Simulation summary

## HfRu3B (space group Pm-3m)
DFT-LDA results
frequency of the lowest Γ-point optical mode (negative values denote imaginary frequencies): 133.2 cm⁻¹

## Pd3Rh (space group Pm-3m), same cell size and shape as Pd3Ag
GGA-PBEsol results
frequency of the lowest Γ-point optical mode (negative values denote imaginary frequencies): 147.9 cm⁻¹
e-ph coupling constant: 0.377
300 K electron mean free path: 5.646 nm

## Sn2Ge3C (space group P3m1)
HSE06 hybrid DFT results
frequency of the lowest Γ-point optical mode (negative values denote imaginary frequencies): 47.54 cm⁻¹

## WPt5 (space group P-62m)
HSE06 hybrid DFT results
frequency of the lowest Γ-point optical mode (negative values denote imaginary frequencies): 70.22 cm⁻¹

## CaCl4 (space group P-1), same cell size and shape as SrCl4
r2SCAN meta-GGA results
frequency of the lowest Γ-point optical mode (negative values denote imaginary frequencies): 38.23 cm⁻¹
mean high-frequency relative permittivity: 3.180
n_avg (long-wavelength limit, mean over directions): 1.783

## LuTiSbO6 (space group P312)
SevenNet-0 (machine-learned potential) results
frequency of the lowest Γ-point optical mode (negative values denote imaginary frequencies): 100.6 cm⁻¹

## Fe3Al (space group Fm-3m)
PET-OMat-S (machine-learned potential) results
frequency of the lowest Γ-point optical mode (negative values denote imaginary frequencies): 200.3 cm⁻¹

## ScIn2N3 (space group P-3m1)
GGA-PBEsol results
frequency of the lowest Γ-point optical mode (negative values denote imaginary frequencies): 107.2 cm⁻¹